Calculated properties

RbScTe2 (space group #164) | HSE06 hybrid DFT | theoretical minimum vertical band gap 1.988 eV
Zn3Al24O40 (space group #8) | HSE06 hybrid DFT | enthalpy of formation -2.90 eV per atom
dilead oxycarbonate (space group #19), positive charge carriers (holes) | HSE06 with spin–orbit coupling | maximum S²σ/τ at 300 K 6.3 ×10¹⁰ W/(m K² s) | maximum S²σ/τ at 600 K 11 ×10¹⁰ W/(m K² s) | maximum S²σ/τ at 900 K 13 ×10¹⁰ W/(m K² s)
KBeMnTe3 (space group #63) | r²SCAN+rVV10 | enthalpy of formation -0.66 eV per atom